Calculated properties

crystal	space group	functional	result
cubic boron monoarsenide	-	LAK	unit cell volume (Z = 4) 112.7 Å³
Ba3Ge4Se	P-43m	r2SCAN+rVV10	unit cell volume (8 atoms) 267.7 Å³
calcium copper nickel oxide Ca₃Cu₁₂NiO₁₆	Fmm2, no. 42	HSE	volume of the conventional unit cell (128 atoms) 1372 Å³
LuVO4	P2/c	PET-OMAD-S (machine-learned potential)	unit cell volume 131.3 Å³; number of formula units Z 2; volume per atom 10.95 Å³
Na₄Si₃B₃O₁₂Br	P4̄3n, no. 218	r2SCAN+rVV10	unit cell volume 579.6 Å³; number of atoms in the cell 46
Cd₂GeSiAs₄	I4̄, no. 82	r2SCAN+rVV10	unit cell volume 388.6 Å³; number of atoms in the cell 16
tantalum rhenium oxide TaReO₆	R3, no. 146	r2SCAN+rVV10	volume of the unit cell (hexagonal axes, Z = 3) 309.8 Å³
Ta-W-Mo compound Ta₂W₄Mo	R3̄m, no. 166	GGA-PBEsol	conventional cell volume (hexagonal axes, Z = 3) 338.1 Å³